tetragonal Ag2YGe2 (I4/mmm, tetragonal); DFT (r2SCAN); 4d-projected electron count per Y site in the occupied bands: 2.1; occupied Y 4d band centre relative to EF: -2.68 eV; 4d-projected electron count per Ag site in the occupied bands: 9.8; occupied Ag 4d band centre relative to EF: -5.58 eV; 4s-projected electron count per Ge site in the occupied bands: 1.4; occupied Ge 4s band centre relative to EF: -9.38 eV
tetragonal Mn2ErSi2 (I4/mmm, tetragonal); DFT-PBEsol; DOS within ~0.2 eV of EF: 1.869 states/eV per atom; DOS spin polarization near EF: -72.64 %; maximum local spin moment: 2.568 Bohr magnetons [expt.: ordered moment = 8.9 μB (for Er)]
Cs2PoOF4 (Cmcm); DFT (r2SCAN); a-axis hole effective mass: 4.5 m_0; c-axis hole effective mass: 17 m_0
LiGdTe2 (R-3m), (0001) surface; DFT (r2SCAN); surface energy γ: 0.22 J m-2
β-gallium(III) oxide, interstitial copper diffusion, q = +2, unpaired electrons: 1; RPA+ on HSE06's orbitals (remark: this method missed its lab check); energy barrier to migration along [0 1 0]: 0.24 eV
monoclinic BiSnLa4Te2 (P2/m, monoclinic), 119Sn nuclear gamma resonance (NGR) spectrum; r2SCAN+rVV10; Sn isomer shift relative to CaSnO3 or SnO2: 1.96 mm/s; Sn quadrupole splitting: -0.14 mm/s; tin electric field gradient (Vzz): 1.64 ×10²¹ V/m²; EFG asymmetry parameter η at the Sn site: 0.20
rhombohedral NaGeSb (R3m, rhombohedral); SevenNet-l3i5+D3(BJ) (machine-learned potential) (remark: doubtful: it relaxed to a cell whose proportions differ from the given one's by over 8%); elastic modulus C44: 11.54 GPa; Poisson's ratio νH in the Hill approximation: 0.300; polycrystalline longitudinal sound velocity: 3.033 km s⁻¹; transverse wave speed cT in a polycrystalline solid: 1.622 km s⁻¹; Debye temperature from elastic wave velocities: 180.0 K
triclinic silver pyrosulfate (P-1, triclinic); DFT (r2SCAN); energy offset between the first and second valence bands: 0.04 eV
tetragonal PdRh6V (P4/mmm, tetragonal); DFT (r2SCAN); mean net atomic charge of V from Bader analysis: 1.31 e; mean net atomic charge of Rh from Bader analysis: -0.20 e; mean net atomic charge of Pd from Bader analysis: -0.09 e
tetragonal BeAgAsO4 (I-4, tetragonal); r2SCAN shifted to the HSE06 gap; long-wavelength index of refraction: 1.76; high-frequency dielectric constant: 3.10; refractive index at 589 nm: 1.78; long-wavelength refractive-index anisotropy: 0.024; Δn(589 nm): 0.027; Abbe number (νd): 46
monoclinic MoGd2O6, Mo(3d5/2) photoemission peak; hybrid DFT (HSE06); electron binding energy with the valence band edge Ev taken as zero: 229.58 eV
monoclinic InCuSO (C2/m, monoclinic); hybrid DFT (HSE06); highest Γ-point phonon frequency of the simulation cell: 592.1 1/cm; enthalpy of mixing ΔH_mix from the R-3m end members CuInO2 and CuInS2: 56.42 meV atom⁻¹
tetragonal ZnHg2CdTe4 (P-4m2, tetragonal), ε_biax = +2% in the (110) plane, all other strains zero; PET-OMat-S (machine-learned potential) (remark: without LO-TO splitting); highest Γ-point phonon frequency: 156 1/cm
monoclinic KNpO11N3 (C2/c, monoclinic); DFT (r2SCAN); magnetic moment at the Np site: 0.79 Bohr magnetons
WC/β-Ga2O3(001) interface; r2SCAN with HSE06 band edges (remark: this method failed its lab check); φBn: 0.67 eV; φBp: 3.52 eV
V3Sb(110)/SmRh(110) junction, coincidence cell 3; r2SCAN+rVV10; interfacial work of separation: 3.57 J m-2; shortest film–substrate distance: 2.33 angstrom; contact potential difference V_CPD: 0.370 eV
LiZnPO4 (Pna21), (010) surface, ending in O over LiZnPO2; DFT (r2SCAN); surface energy γ: 0.91 J m-2
trigonal ReZrSe3Te (P3m1, trigonal), 4 GPa; rVV10; DOS within ~0.2 eV of EF: 0.770 states/eV per atom
orthorhombic TaLaN2O (Fmmm, orthorhombic); mBEEF; theoretical bandgap energy: 0.90 eV [expt.: TaLaN2O (perovskite): optical gap = 2.0 eV (powder, from absorption onset wavelength, diffuse reflectance)]
Cu2MnTi3(PO4)6 (P1); r2SCAN+U; intraband plasma frequency: 0.27 eV; Fermi velocity vF (rms): 0.28 ×10⁵ m/s; smallest intraband plasma frequency: 0.06 eV; largest principal value of ωp: 0.38 eV
monoclinic ordered Cs0.5Li0.5F (C2/c, monoclinic); DFT (r2SCAN); theoretical direct band gap: 7.43 eV
rhombohedral Ge3Te4 (R-3m, rhombohedral), 1 GPa; r2SCAN+rVV10; volumetric change: -2.519 %
monoclinic TaSr2Na3O6 (C2/m, monoclinic); DFT (r2SCAN); 5d-projected electron count per Ta site in the occupied bands: 2.4; centroid of the occupied Ta 5d PDOS (E_VBM = 0): -2.77 eV; 2p-projected electron count per O site in the occupied bands: 5.2; centroid of the occupied O 2p PDOS (E_VBM = 0): -1.33 eV
cubic RhNaFr2F6 (Fm-3m, cubic); DFT (r2SCAN); elastic constant C11: 56.8 GPa; elastic constant C12: 33.1 GPa; elastic constant C44: 24.3 GPa